Simulation summary

Sc$_{4}$CoCu$_{3}$ in Pmm2 by PBEsol -> density of states within about 0.2 eV of the Fermi level 0.738 states/eV per atom
Ti$_{5}$In$_{4}$Ga in P4/mmm, +3% strain along the [110] axis, no transverse cell relaxation by r2SCAN -> density of states within about 0.2 eV of the Fermi level 0.747 states/eV per atom, uniaxial stress, positive in tension 4.833 GPa